Simulation summary

When Ba₂SrIn₂As₄ [C2/m] is calculated with HSE06 + SOC, the undoped electrical conductivity over relaxation time at 600 K is 0.0060 ×10¹⁸ per Ω m s and the undoped electrical conductivity over relaxation time at 900 K is 0.12 ×10¹⁸ per Ω m s.